Formula	Space group	System	Theory	Remark	Result
Sr2GeO4	Fddd	C on O's site, in the growth that favours it most	r²SCAN with HSE06 band edges	further charges may be stable	formation energy with Fermi level at valence band top (charge -2) 13.19 eV
alpha-calcium pentafluoroaluminate	-	substitutional Mg impurity at the Al site, in the growth that favours it most	r²SCAN with HSE06 band edges	further charges may be stable	formation energy with Fermi level at valence band top (charge 0) 0.64 eV; formation energy with Fermi level at valence band top (charge -1) 3.91 eV
Cu2ZnSnSe3S	#1	substitutional F impurity at the Se site, site 1a at 0.16 0.64 0.78, in the growth that favours it most	r²SCAN with HSE06 band edges	further charges may be stable	formation energy with Fermi level at valence band top (charge +1) 0.81 eV; formation energy with Fermi level at valence band top (charge 0) 1.51 eV; formation energy with Fermi level at valence band top (charge -1) 2.03 eV
Mg2ZnP2	#156	P-on-Zn antisite, in the growth that favours it most	r²SCAN with HSE06 band edges	-	formation energy with Fermi level at valence band top (charge -3) 4.99 eV
MgZn2O3	Imm2	Al on Mg's site, in the growth that favours it most	r²SCAN with HSE06 band edges	-	formation energy with Fermi level at valence band top (charge +1) -2.68 eV; formation energy with Fermi level at valence band top (charge 0) 0.46 eV
double perovskite La2MgPtO6	-	Pt-on-Mg antisite, in the growth that favours it most	r²SCAN with HSE06 band edges	-	formation energy with Fermi level at valence band top (charge +2) -1.59 eV; formation energy with Fermi level at valence band top (charge 0) 2.42 eV; formation energy with Fermi level at valence band top (charge -1) 5.28 eV; formation energy with Fermi level at valence band top (charge -2) 7.93 eV
Ag2GaAlTe4	#82	vacancy on the Te sublattice, in the growth that favours it most	r²SCAN+rVV10 with HSE06 band edges	-	formation energy with Fermi level at valence band top (charge +2) 1.86 eV; formation energy with Fermi level at valence band top (charge +1) 2.56 eV; formation energy with Fermi level at valence band top (charge 0) 2.44 eV; formation energy with Fermi level at valence band top (charge -1) 2.99 eV; formation energy with Fermi level at valence band top (charge -2) 4.12 eV; formation energy with Fermi level at valence band top (charge -3) 6.04 eV
anti-Ruddlesden-Popper Ca4Sb2O	#139	Ca self-interstitial, in the growth that favours it most	r²SCAN+rVV10 with HSE06 band edges	further charges may be stable	formation energy with Fermi level at valence band top (charge 0) 2.67 eV
germanium monoxide	#29	substitutional Mg impurity at the Ge site, in the growth that favours it most	r²SCAN+rVV10 with HSE06 band edges	-	formation energy with Fermi level at valence band top (charge 0) 1.32 eV; formation energy with Fermi level at valence band top (charge -1) 3.20 eV; formation energy with Fermi level at valence band top (charge -2) 5.10 eV
Al2SbAs	#122	As-on-Sb antisite, in the growth that favours it most	r²SCAN+rVV10 with HSE06 band edges	-	formation energy with Fermi level at valence band top (charge 0) 0.02 eV
Sr2CuO2Br	R-3m	F on O's site, in the growth that favours it most	r²SCAN with HSE06 band edges	-	formation energy with Fermi level at valence band top (charge +1) -0.12 eV; formation energy with Fermi level at valence band top (charge 0) 2.83 eV; formation energy with Fermi level at valence band top (charge -1) 6.09 eV; formation energy with Fermi level at valence band top (charge -2) 10.69 eV
La3AgSiSe7	#173	vacancy on the Si sublattice, in the growth that favours it most	r²SCAN with HSE06 band edges	-	formation energy with Fermi level at valence band top (charge +2) 0.56 eV; formation energy with Fermi level at valence band top (charge +1) 1.31 eV; formation energy with Fermi level at valence band top (charge 0) 2.10 eV; formation energy with Fermi level at valence band top (charge -1) 3.47 eV; formation energy with Fermi level at valence band top (charge -2) 4.32 eV; formation energy with Fermi level at valence band top (charge -4) 7.65 eV
Sb2Se3	C2/m	interstitial Sb, in the growth that favours it most	r²SCAN+rVV10 with HSE06 band edges	further charges may be stable	formation energy with Fermi level at valence band top (charge +3) -0.07 eV; formation energy with Fermi level at valence band top (charge +2) 0.74 eV
C8H4F3N	#14	vacancy on the F sublattice, site 4e at 0.2 0.61 0.25, in equilibrium with the phases into which the crystal would decompose	r²SCAN+rVV10 with HSE06 band edges	further charges may be stable	formation energy with Fermi level at valence band top (charge +1) 0.29 eV; formation energy with Fermi level at valence band top (charge 0) 1.63 eV
ScInS3	Cmc21	S vacancy, site 4a at 0 0.27 0.27, in the growth that favours it most	r²SCAN+rVV10 with HSE06 band edges	further charges may be stable	formation energy with Fermi level at valence band top (charge +2) -0.59 eV; formation energy with Fermi level at valence band top (charge +1) 1.13 eV; formation energy with Fermi level at valence band top (charge 0) 1.98 eV
MgCd2ZnSe4	#82	vacancy on the Mg sublattice, in the growth that favours it most	r²SCAN+rVV10 with HSE06 band edges	further charges may be stable	formation energy with Fermi level at valence band top (charge +4) 1.99 eV; formation energy with Fermi level at valence band top (charge +3) 1.42 eV; formation energy with Fermi level at valence band top (charge +2) 1.31 eV; formation energy with Fermi level at valence band top (charge 0) 2.27 eV; formation energy with Fermi level at valence band top (charge -1) 2.73 eV; formation energy with Fermi level at valence band top (charge -2) 3.96 eV
BaSr3O4	#65	substitutional K impurity at the Ba site, in the growth that favours it most	r²SCAN with HSE06 band edges	further charges may be stable	formation energy with Fermi level at valence band top (charge -1) 1.26 eV
CZTS	#121	Zn-on-Sn antisite, in the growth that favours it most	r²SCAN with HSE06 band edges	further charges may be stable	formation energy with Fermi level at valence band top (charge -2) 2.62 eV
BaAgSb	#194	vacancy on the Sb sublattice, in the growth that favours it most	r²SCAN+rVV10 with HSE06 band edges	-	formation energy with Fermi level at valence band top (charge +2) 2.15 eV; formation energy with Fermi level at valence band top (charge +1) 1.38 eV
Be2Sn2As3P	#5	substitutional Al impurity at the Sn site, in the growth that favours it most	r²SCAN with HSE06 band edges	-	formation energy with Fermi level at valence band top (charge 0) 0.81 eV; formation energy with Fermi level at valence band top (charge -1) 0.84 eV
BaGa2Si2O8	C2/c	Cr on Ga's site, site 8f at 0.13 0.43 0.89, in the growth that favours it most	r²SCAN with HSE06 band edges	-	formation energy with Fermi level at valence band top (charge -3) 19.07 eV
PZT 75/25	#1	vacancy on the O sublattice, site 1a at 0.5 0.91 0.01, in the growth that favours it most	r²SCAN with HSE06 band edges	further charges may be stable	formation energy with Fermi level at valence band top (charge +2) -3.15 eV; formation energy with Fermi level at valence band top (charge +1) -0.21 eV; formation energy with Fermi level at valence band top (charge 0) 2.57 eV
Cu2CdSiSe2S2	C2	P on Si's site, in the growth that favours it most	r²SCAN with HSE06 band edges	-	formation energy with Fermi level at valence band top (charge +1) 1.07 eV; formation energy with Fermi level at valence band top (charge 0) 2.50 eV; formation energy with Fermi level at valence band top (charge -1) 4.09 eV; formation energy with Fermi level at valence band top (charge -2) 6.36 eV
Cd2GeSiP4	#82	substitutional As impurity at the Si site, in the growth that favours it most	r²SCAN with HSE06 band edges	-	formation energy with Fermi level at valence band top (charge +1) 0.26 eV; formation energy with Fermi level at valence band top (charge 0) 1.64 eV; formation energy with Fermi level at valence band top (charge -1) 3.29 eV